Computed values

Task: estimate the r2SCAN+rVV10 result for CaLaY₂As₄ (#10).
Answer: ε2 at 3 eV excluding the intraband (Drude) term 5.7 and ε2 at 5 eV excluding the intraband (Drude) term 8.8

Q: What does DFT-r2SCAN give for V2ZnC (R3m)?
A: The ε2 at 3 eV excluding the intraband (Drude) term is 14 and the ε2 at 5 eV excluding the intraband (Drude) term is 9.9.

Q: What does DFT-r2SCAN give for MoFeRh₂ (#139)?
A: The ε2 at 0.5 eV excluding the intraband (Drude) term is 24, the ε2 at 0.75 eV excluding the intraband (Drude) term is 27, the ε2 at 1 eV excluding the intraband (Drude) term is 32, the ε2 at 1.25 eV excluding the intraband (Drude) term is 43, the ε2 at 1.5 eV excluding the intraband (Drude) term is 46 and the ε2 at 2 eV excluding the intraband (Drude) term is 40.

Q: What does DFT-r2SCAN give for Hf₂AuC (#63)?
A: The ε2 at 0.5 eV excluding the intraband (Drude) term is 39, the ε2 at 0.75 eV excluding the intraband (Drude) term is 46, the ε2 at 1 eV excluding the intraband (Drude) term is 29, the ε2 at 1.25 eV excluding the intraband (Drude) term is 20, the ε2 at 1.5 eV excluding the intraband (Drude) term is 15 and the ε2 at 2 eV excluding the intraband (Drude) term is 15.

Task: estimate the DFT-r2SCAN result for BaLaAu2Sn2 (P-3m1).
Answer: ε2 at 0.5 eV excluding the intraband (Drude) term 23, ε2 at 0.75 eV excluding the intraband (Drude) term 24, ε2 at 1 eV excluding the intraband (Drude) term 22, ε2 at 1.25 eV excluding the intraband (Drude) term 31, ε2 at 1.5 eV excluding the intraband (Drude) term 25 and ε2 at 2 eV excluding the intraband (Drude) term 10

Task: estimate the DFT-r2SCAN result for Sc6Ag5Sn (Immm).
Answer: ε2 at 0.5 eV excluding the intraband (Drude) term 53, ε2 at 0.75 eV excluding the intraband (Drude) term 18, ε2 at 1 eV excluding the intraband (Drude) term 16, ε2 at 1.25 eV excluding the intraband (Drude) term 14, ε2 at 1.5 eV excluding the intraband (Drude) term 12 and ε2 at 2 eV excluding the intraband (Drude) term 10

Q: What does DFT-r2SCAN give for Zn₈Ga (#139)?
A: The ε2 at 3 eV excluding the intraband (Drude) term is 13 and the ε2 at 5 eV excluding the intraband (Drude) term is 1.6.

Task: estimate the DFT-r2SCAN result for Y₂CuSn₄ (#38).
Answer: ε2 at 0.5 eV excluding the intraband (Drude) term 67, ε2 at 0.75 eV excluding the intraband (Drude) term 39, ε2 at 1 eV excluding the intraband (Drude) term 37, ε2 at 1.25 eV excluding the intraband (Drude) term 30, ε2 at 1.5 eV excluding the intraband (Drude) term 27 and ε2 at 2 eV excluding the intraband (Drude) term 23

Q: What does DFT-r2SCAN give for La₂Rh (#62)?
A: The ε2 at 3 eV excluding the intraband (Drude) term is 15 and the ε2 at 5 eV excluding the intraband (Drude) term is 7.4.

Q: What does DFT-r2SCAN give for NpAs₂ (#129)?
A: The ε2 at 0.5 eV excluding the intraband (Drude) term is 47, the ε2 at 0.75 eV excluding the intraband (Drude) term is 30, the ε2 at 1 eV excluding the intraband (Drude) term is 32, the ε2 at 1.25 eV excluding the intraband (Drude) term is 28, the ε2 at 1.5 eV excluding the intraband (Drude) term is 17 and the ε2 at 2 eV excluding the intraband (Drude) term is 17.

Q: What does DFT-r2SCAN give for Y3Au4Zn7 (C2/m)?
A: The ε2 at 3 eV excluding the intraband (Drude) term is 9.7 and the ε2 at 5 eV excluding the intraband (Drude) term is 7.7.

Task: estimate the r2SCAN+rVV10 result for PaHICl (R3m).
Answer: ε2 at 0.5 eV excluding the intraband (Drude) term 8.5, ε2 at 0.75 eV excluding the intraband (Drude) term 9.4, ε2 at 1 eV excluding the intraband (Drude) term 17, ε2 at 1.25 eV excluding the intraband (Drude) term 4.9, ε2 at 1.5 eV excluding the intraband (Drude) term 1.6 and ε2 at 2 eV excluding the intraband (Drude) term 1.2

Q: What does DFT-r2SCAN give for La₂Au₃GaGe₄ (#115)?
A: The ε2 at 0.5 eV excluding the intraband (Drude) term is 113, the ε2 at 0.75 eV excluding the intraband (Drude) term is 63, the ε2 at 1 eV excluding the intraband (Drude) term is 34, the ε2 at 1.25 eV excluding the intraband (Drude) term is 26, the ε2 at 1.5 eV excluding the intraband (Drude) term is 25 and the ε2 at 2 eV excluding the intraband (Drude) term is 23.

Task: estimate the DFT-r2SCAN result for Sc₃CoB₇ (#63).
Answer: ε2 at 0.5 eV excluding the intraband (Drude) term 45, ε2 at 0.75 eV excluding the intraband (Drude) term 36, ε2 at 1 eV excluding the intraband (Drude) term 20, ε2 at 1.25 eV excluding the intraband (Drude) term 16, ε2 at 1.5 eV excluding the intraband (Drude) term 15 and ε2 at 2 eV excluding the intraband (Drude) term 14

Task: estimate the DFT-r2SCAN result for LaSc₂MgCu₄ (#166).
Answer: ε2 at 0.5 eV excluding the intraband (Drude) term 80, ε2 at 0.75 eV excluding the intraband (Drude) term 56, ε2 at 1 eV excluding the intraband (Drude) term 49, ε2 at 1.25 eV excluding the intraband (Drude) term 35, ε2 at 1.5 eV excluding the intraband (Drude) term 24 and ε2 at 2 eV excluding the intraband (Drude) term 11

Task: estimate the DFT-r2SCAN result for HoSe₂ (#129).
Answer: ε2 at 3 eV excluding the intraband (Drude) term 2.0 and ε2 at 5 eV excluding the intraband (Drude) term 12